Simulation summary

Crystal; Space group; System; Method; Remark; Result
Pd6AlBi; P4/mmm; -; DFT (r2SCAN); -; "400–700 nm absorption cross section per volume of a sphere in water in the small-particle limit 11 μm²/μm³; 700–1350 nm absorption cross section per volume of a sphere in water in the small-particle limit 3.0 μm²/μm³"
BiSF; P3m1; -; r2SCAN+rVV10 shifted to the HSE06 gap; -; "calculated absorption onset relative to the band gap 0.07 eV; direct-transition absorption onset at α = 10 × 10⁴ cm⁻¹ 3.18 eV; α_direct at λ = 589 nm 0.00 per μm; ideal solar cell efficiency for a 0.5 μm thick absorber with direct absorption only 17.6 %"
GeSi; C2/m; -; DFT (r2SCAN); -; "Bader volume averaged over Ge sites 23.6 Å³; Bader volume averaged over Si sites 20.1 Å³"
Li8Sn; I4/mmm; -; OFR2; doubtful: the cell isn't fully relaxed; atomic volume 18.4 Å3/atom
Li4Cl3Br; Pm-3m; (001) biaxial strain, ε = +1.2%; WC; -; "strain energy 0.682 meV per atom; mean biaxial stress (tension positive) 0.795 GPa"
BaCoPuSe3; Cmcm; -; r2SCAN+rVV10; -; "band center ε_5f − EF of occupied Pu states -0.83 eV; Se 4p orbital occupancy per atom 4.8; band center ε_4p − EF of occupied Se states -3.44 eV"
Sc2Ni2Bi; P4/mbm; -; DFT (r2SCAN); -; "Ni quadrupolar coupling constant CQ (absolute value) 19.9 MHz; highest nuclear quadrupole resonance frequency of nickel 10.5 MHz; Vzz at the Bi nucleus 22.2 ×10²¹ V/m²; asymmetry parameter η of the Bi EFG tensor 0.00; Bi quadrupolar coupling constant CQ (absolute value) 227 MHz; highest nuclear quadrupole resonance frequency of bismuth 37.8 MHz"
Pt2GeSi2; P2_1/m; -; DFT (r2SCAN); -; "CIELAB lightness L* 78; a* (CIELAB colour) 1; b* (CIELAB color) 4; chroma in the CIE L*a*b* colour space 4"
InHf4N2S; P-6m2; -; DFT (r2SCAN); -; resistivity–mean free path product along the worst axis 38.8 ×10⁻¹⁶ Ω m²
Ga8Al; P-1; -; DFT (r2SCAN); -; "R at λ = 450 nm 87 %; R at λ = 550 nm 85 %; R at λ = 633 nm 84 %; R at λ = 650 nm 84 %"
monoclinic HfO2; P21/c; Ba on Hf's site next to Si on Hf's site; DFT (r2SCAN); "the host may rearrange around Ba_Hf–Si_Hf(+1); a lower state of Ba_Hf–Si_Hf(+1) may be missing; the host may rearrange around Ba_Hf(+1); a lower state of Ba_Hf(+1) may be missing"; binding energy Eb (positive means attraction) for Ba_Hf⁺ + Si_Hf⁰ -> (Ba_Hf-Si_Hf)⁺ 2.07 eV
Ta2NiIrPt2Zn2; C222; -; r2SCAN+rVV10; -; formation energy per atom -0.52 eV/atom
BaSr8Ca4; I4/m; -; DFT (r2SCAN); -; "single-crystal elastic constant C11 27.3 GPa; single-crystal elastic constant C12 1.3 GPa; single-crystal elastic constant C13 12.2 GPa; single-crystal elastic constant C33 15.1 GPa; single-crystal elastic constant C44 13.2 GPa; single-crystal elastic constant C66 5.0 GPa"
KAlSi; P-6m2; -; PET-MAD-S 1.6 (machine-learned potential); -; "frequency of the lowest Γ-point optical mode (negative values denote imaginary frequencies) 116.5 1/cm; κl,avg (300 K) 12.17 W/mK; κ_lat ⊥ c at room temperature 16.28 W/mK; κL along the c axis at room temperature 3.949 W/mK; orientation-averaged phonon thermal conductivity at room temperature for isotopically pure material 12.47 W/mK"
CaSrZn2Sn2; P-3m1; -; DFT (r2SCAN); -; atomic volume 26.6 Å3/atom
MgMoN2; P63/mmc; at 12 GPa; DFT (r2SCAN); -; calculated minimum direct band gap 1.789 eV